Computed values

Holes in wurtzite InAs [P63mc] was studied in r2SCAN + SOC (remark: The undoped crystal's own electrons and holes change the coefficient by 10 μV/K or more up to 10¹⁸ per cm³ at 300 K, up to 10¹⁹ at 600 K and up to 10¹⁹ at 900 K, and the second set's often at heavier doping and lower temperature too. Those values, of which some even have their sign reversed, hang on the gap, and on giving electrons and holes the same relaxation time. r2SCAN usually makes a gap too narrow. HSE06 gives these bands a gap of 0.36 eV), where its S (300 K, doping 1e+18 cm⁻³) equals 287 uV/K, its S (300 K, doping 1e+19 cm⁻³) equals 225 uV/K, its S (300 K, doping 1e+20 cm⁻³) equals 100 uV/K and its S (300 K, doping 1e+21 cm⁻³) equals 38 uV/K. CuNa2F5 [#44] was studied in HSE06 hybrid DFT, where its theoretical energy gap equals 3.53 eV.